When the (110) facet of cesium strontium fluoride (CsSrF₃) (space group Pm3̄m, No. 221) (terminated by half a layer of F over CsSrF) is calculated with r²SCAN, the occupied surface-state energy relative to the VBM is 0.72 eV, the surface LUMO depth below the bulk conduction band minimum is 0.23 eV and the mean of the two principal surface stresses (tension positive) is 0.2 N/m.
When Ca₃Ir(CN)₃(0001) surface (space group P6₃/m, No. 176) (terminated by Ca3Ir(CN)3 over Ca3Ir(CN)3) is calculated with r²SCAN, the occupied surface-state energy relative to the VBM is 0.49 eV and the mean of the two principal surface stresses (tension positive) is 0.9 N/m.
When BaZrV₂O₈(101̄2) surface (space group P3̄m1, No. 164) (terminated by O over O) is calculated with r²SCAN, the occupied surface-state energy relative to the VBM is 0.42 eV and the mean of the two principal surface stresses (tension positive) is 1.0 N/m.
We ran r²SCAN on o-diphosphorus pentoxide(110) surface (terminated by O over O and P) and found that its occupied surface-state energy relative to the VBM is 1.80 eV and its mean of the two principal surface stresses (tension positive) is 0.1 N/m.
We ran r²SCAN on BaAl₄O₇(100) surface (space group Pmn2₁, No. 31) (terminated by half a layer of BaO over Al) and found that its occupied surface-state energy relative to the VBM is 1.28 eV, its surface LUMO depth below the bulk conduction band minimum is 0.53 eV and its mean of the two principal surface stresses (tension positive) is -1.0 N/m.